orthorhombic CaTi2O4(001)/hexagonal holmium(0001) interface | r2SCAN+rVV10 | work of separation 2.36 J/m² | shortest distance across 2.10 Å | contact potential -0.51 eV
CaHBr in bilayer form | r2SCAN+rVV10 | work of separation 0.270 J/m² | shear stiffness 31.4 GPa/nm | gap between the layers' outermost nuclei 2.73 Å